Simulation summary

Formula	Symmetry	Theory	Result
KTaO3	Pm-3m	LDA	cell volume V 61.46 Å³; number of formula units Z 1
hexagonal RuTiCN	P6_3mc	PBEsol	volume of the unit cell (8 atoms) 80.69 Å³